Calculated properties

When KMoO2 (space group R-3m) (start: HSE06) is calculated with DFT (HSE06), the band gap of the HSE06 run from which G0W0 starts is 3.05 eV.
When Cu3MgFe2O8 (space group C2/m) (start: HSE06) is calculated with DFT (HSE06), the band gap of the HSE06 run from which G0W0 starts is 0.90 eV.